Simulation summary

| Compound | Symmetry | Functional | Result |
|---|---|---|---|
| Pd3Cu2S | P4132 | r2SCAN | volume of the unit cell 354.2 Å³; number of atoms in the cell 24 |
| VBO4 | No. 82 | r2SCAN | volume of the unit cell 167.9 Å³; number of formula units Z 2; volume per atom 13.99 Å³ |
| boron trifluoride | No. 167 | r2SCAN+D4 | volume of the unit cell (hexagonal axes) 298.3 Å³; number of formula units Z 6; volume per atom 12.43 Å³ |
| LaYCu2O4 | No. 164 | r2SCAN | volume of the unit cell 133.8 Å³; number of formula units Z 1 |
| Gd3SnC | No. 221 | MACE-MPA-0 (machine-learned potential) | volume of the unit cell 121.8 Å³; number of atoms in the cell 5 |
| Zr2BC | No. 63 | r2SCAN | volume of the unit cell (16 atoms) 216.0 Å³; volume per atom 13.50 Å³ |
| Cr2Te2O7 | No. 74 | PBE+U | volume of the unit cell (44 atoms) 564.1 Å³; volume per atom 12.82 Å³ |
| CsRb3Se2 | No. 115 | LDA | volume of the unit cell (6 atoms) 245.5 Å³; volume per atom 40.91 Å³ |
| Fe2NiPd | No. 12 | HSE06 | volume of the unit cell 103.8 Å³; number of atoms in the cell 8 |
| CaMgTeSO8 | No. 156 | r2SCAN | volume of the unit cell 167.0 Å³; number of formula units Z 1 |
| Li2SnGeSeS3 | No. 8 | r2SCAN | volume of the unit cell (16 atoms) 361.9 Å³; volume per atom 22.62 Å³ |
| HfTe | No. 187 | SCAN | volume of the unit cell 45.68 Å³; number of atoms in the cell 2 |
| Y4HfN5 | I4 | r2SCAN | volume of the unit cell (Z = 2) 277.8 Å³ |
| Mg3Pt2Au | P4/mmm | HSE06 | volume of the unit cell 97.13 Å³; number of atoms in the cell 6 |
| BaSr3CaO5 | Cm | PBEsol | volume of the unit cell 339.1 Å³; number of atoms in the cell 20; volume per atom 16.95 Å³ |
| CoCu4 | No. 12 | MACE-MPA-0 (machine-learned potential) | volume of the unit cell (10 atoms) 117.8 Å³; volume per atom 11.78 Å³ |